* MnCoBi2O6 (C2/c, No. 15): r2SCAN+U m*_DOS,e 0.66 m₀, hole DOS mass 3.84 m₀, smallest vertical gap to the next band up among states near the conduction band edge 0.54 eV, minimum directional electron effective mass 0.61 m₀, effective electron mass mn* in the direction of largest mass 0.68 m₀, abs(Ec↑ − Ec↓) 1.14 eV
* BiAuW2O8 (C2/m): r2SCAN+rVV10 m*_DOS,e 3.28 m₀, hole DOS mass 3.47 m₀, smallest vertical gap to the next band up among states near the conduction band edge 0.03 eV, minimum directional electron effective mass 1.05 m₀, effective electron mass mn* in the direction of largest mass 3.29 m₀, abs(Ec↑ − Ec↓) 0.00 eV